DFT results

Q: What does r2SCAN meta-GGA give for ordered In$_{0.2}$Al$_{0.8}$P$_{0.8}$Sb$_{0.2}$ (#160)?
A: The cell volume (hexagonal axes) is 694.7 Å³ and the number of atoms in the cell is 30.